With DFT (r2SCAN), we obtain for AgTaWO6 (#146) an elastic stiffness constant C15 of 10.0 GPa. With DFT (r2SCAN), we obtain for V2IrGa (#71) an average interband dielectric loss factor ε″ over the 800–2500 nm band of 37. Calculations on La4Pd3Au (#25) with DFT (r2SCAN) yield an absorptive part of the interband relative permittivity at 0.5 eV of 48, an absorptive part of the interband relative permittivity at 0.75 eV of 29, an absorptive part of the interband relative permittivity at 1 eV of 20, an absorptive part of the interband relative permittivity at 1.25 eV of 17, an absorptive part of the interband relative permittivity at 1.5 eV of 16 and an absorptive part of the interband relative permittivity at 2 eV of 14. With r²SCAN+rVV10, we obtain for a vanadium dihydride (110) [Fm-3m]/molybdenum trioxide (100) [Pnma] stack (remark: this method failed a lab check: work of separation) a W_sep of 1.85 J/m². Calculations on the (11-20) surface of Ba2Pd6CuP (#166) (6.8 Å thick layer) with hybrid DFT (HSE06) yield a calculated VBM–CBM gap of 0.0 eV. Calculations on Ba3Sc2O5Br2 (#139) with r²SCAN+rVV10 yield a mh* (ab plane) of 1.6 m_0. Calculations on VSe (P63/mmc) (-1.6% biaxial strain in the (0001) plane) with DFT (r2SCAN) (remark: not the ground state) yield a min. optical phonon freq. at Γ (imag. as negative) of 156.5 1/cm. With DFT (r2SCAN), we obtain for MgCo6Ga5 (#71) an E_f of -0.2 eV atom⁻¹. Calculations on LaIn (#63) with DFT (r2SCAN) yield an unscreened Drude plasma energy of 2.41 eV, a smallest principal value of unscreened ħω_p of 2.17 eV, a lowest plasmon frequency of 11.46 eV, a negative of the ratio of the real to the imaginary part of the permittivity at 633 nm of 0.12, a fraction of incident sunlight absorbed by an opaque specimen of 40 % and a T_lum (film thickness 10 nm) of 21 %. Calculations on LaCoC (#14) with DFT (r2SCAN) yield a ħω_p of 0.76 eV, an rms Fermi velocity ⟨v_F²⟩^(1/2) of 1.50 ×10⁵ m/s, a λ × ρ0 of 143 ×10⁻¹⁶ Ω m², a lowest Drude plasma frequency of 0.48 eV, a ħω_p (max) of 0.89 eV and a ρλ along the most favorable axis of 114 ×10⁻¹⁶ Ω m². Calculations on Y2Cd3In3 (#47) with DFT (PBEsol) yield a magnetization M of 0.0 μB/atom. With DFT (r2SCAN), we obtain for Zr2Cu2Ga (#71) a Zr 4d projected DOS at the Fermi level (states/eV per Zr atom) of 1.30, a Cu 3d projected DOS at the Fermi level (states/eV per Cu atom) of 0.15, a Ga 4s projected DOS at the Fermi level (states/eV per Ga atom) of 0.030 and a Ga 4p projected DOS at the Fermi level (states/eV per Ga atom) of 0.32. With r²SCAN+rVV10, we obtain for Tl6CdI2Br6 (Fm-3m) a n(Tl 6s) per atom summed over filled states of 2.0, a mean energy of the filled thallium 6s states measured from the valence band edge of -4.02 eV, a n(Tl 6p) per atom summed over filled states of 0.8, a n(Cd 4d) per atom summed over filled states of 10, a mean energy of the filled cadmium 4d states measured from the valence band edge of -7.85 eV and a n(I 5p) per atom summed over filled states of 5.2. With DFT (r2SCAN), we obtain for Zr2CuAg (Pmma) an absorptive part of the interband relative permittivity at 3 eV of 14 and an absorptive part of the interband relative permittivity at 5 eV of 8.1. With DFT (r2SCAN), we obtain for NbVP (#62) an absorptive part of the interband relative permittivity at 0.5 eV of 93, an absorptive part of the interband relative permittivity at 0.75 eV of 62, an absorptive part of the interband relative permittivity at 1 eV of 39, an absorptive part of the interband relative permittivity at 1.25 eV of 28, an absorptive part of the interband relative permittivity at 1.5 eV of 29 and an absorptive part of the interband relative permittivity at 2 eV of 24. Calculations on Sr4Ta2O9 (#165) with DFT (r2SCAN) yield a me* of 0.66 m_0. Calculations on a nickel diantimonide (010) [Pnnm]/chromium tetraboride (101) [Pnnm] stack with r²SCAN+rVV10 yield a W_sep of 1.66 J/m², a minimum interfacial distance of 2.12 angstrom and a Φ(NiSb2) − Φ(CrB4) of -0.62 eV. With DFT (r2SCAN), we obtain for BaScGe (#129) a bulk modulus B0 of 38 GPa. Calculations on the interface between titanium nitride (001) and titanium dioxide (001) (anatase structure) with r²SCAN+rVV10 (remark: this method failed a lab check: a work of adhesion's change between two substrates) yield a W_sep of 1.45 J/m², a W_adh (upper limit 2 × metal surface energy) of 1.45 J/m² and a wetting angle θ of 101 degrees. Calculations on NiPt6Cu (#12) with r²SCAN+SOC yield an orbital magnetic moment of copper with spins along the b axis of -0.006 μB. Calculations on KAlH2 (#63) with hybrid DFT (HSE06) yield a calculated VBM–CBM gap of 1.8 eV. Calculations on Sc4NiRu3 (P4/mmm) with DFT (r2SCAN) yield a fractional change in magnetic moment per fractional change in volume of 4.53 and a K of 141 GPa. Calculations on CaLaY2Bi4 (P2/m) with r²SCAN+rVV10 yield a volume-normalised absorption cross-section of a small spherical particle in water over 400–700 nm of 13 μm²/μm³ and a volume-normalised absorption cross-section of a small spherical particle in water over 700–1350 nm of 8.7 μm²/μm³. Calculations on Sr6IrAg (#163) with DFT (r2SCAN) yield a total ms (with SOC) of 0.24 μB per formula unit. With DFT (r2SCAN), we obtain for ScZr2Pt2 (#127) a density of states at the Fermi energy including spin-orbit interaction of 0.78 per eV per atom and a spin-orbit-corrected cohesive energy E_coh of 6.08 eV atom⁻¹. With Boltzmann equation in r²SCAN+U, we obtain for SrCu3O4 (#223) (remark: without scattering by spins) a lattice thermal conductivity anisotropy κ_max/κ_min at 300 K (r2SCAN+U, BTE) of 1.00, a r2SCAN+U BTE phonon thermal conductivity κph in the direction of poorest heat conduction at 300 K of 11.28 W/(m·K) and an average lattice thermal conductivity at 300 K from the Boltzmann transport equation with r2SCAN+U of 11.28 W/(m·K). With DFT (r2SCAN), we obtain for YbCd2 (#194) a high-energy cut-off of the phonon spectrum of 22 meV. With r²SCAN+rVV10, we obtain for Pb incorporated on the Zr sublattice (Pb_Zr) (site 2 of 2) in Zr3SiO (#63) (doped with 5.56% lead) a density of electronic states g(E) within roughly 0.4 eV on either side of the Fermi level of 0.431 states/eV per atom. Calculations on the (11-2) surface of Ag2HgGeSe3S (#8) with HSE06, as a correction to r²SCAN+rVV10 (remark: a learned potential puts a cut that couldn't be used 0.07 J/m² lower) yield a surface ionization energy (HSE06) of 5.84 eV and a HSE06 electron affinity of the most stable surface of 4.99 eV. With DFT (r2SCAN), we obtain for Na4RuH6 (#167) an in-plane electron effective mass m*ab of 0.75 m_0 and an electron effective mass along c of 0.70 m_0. Calculations on LaZr2Ag (#99) with DFT (r2SCAN) yield an absorptive part of the interband relative permittivity at 3 eV of 12 and an absorptive part of the interband relative permittivity at 5 eV of 5.3. Calculations on LaYPdSe3 (P21/m) with DFT (r2SCAN) yield a density of states effective mass for electrons of 0.55 m_0, a Nc at 300 K of 1e+19 per cm³, an energy offset of the second conduction band from the first of 0.33 eV, an effective mass of holes of 1.4 m_0, a density of states effective mass of holes of 1.8 m_0 and a 300 K effective density of valence-band states NV of 5.8e+19 per cm³.